Computed values

| Crystal | Symmetry | System | Method | Result |
|---|---|---|---|---|
| cadmium mercury zinc selenide Cd$_{2}$HgZn$_{3}$Se$_{6}$ | Cm | point defect Cl$_{Se}$ (next to 1 Cd, 2 Hg and 1 Zn), 1 in 18 | r²SCAN | a-axis length 15.61 Å; unit-cell edge length b 4.143 Å; c lattice constant 10.05 Å; average distance from the dopant site to its 4 nearest neighbors 2.792 Å; relative variation of the volume per atom 1.188 % |
| CdZn$_{3}$Se$_{3}$Te | Pmm2 | +2.4% uniaxial strain along [010] | HSE06 | a-axis length 4.184 Å; unit-cell edge length b 4.285 Å; c lattice constant 11.70 Å; ρ 5.328 g cm⁻³; mean nearest-neighbour (NN) spacing 2.538 Å; d$_{min}$(Cd–first shell) 2.646 Å |